First-principles data

When Sr2Cu(PO4)2 in C2/m (at 600 K) is calculated with r2SCAN, the phonon frequency below which 50% of the heat is carried is 65 cm^-1 and the phonon frequency below which 90% of the heat is carried is 336 cm^-1. When Ti5Si3 in P63/mcm (at 300 K) is calculated with r2SCAN, the phonon frequency below which 50% of the heat is carried is 103 cm^-1 and the phonon frequency below which 90% of the heat is carried is 239 cm^-1.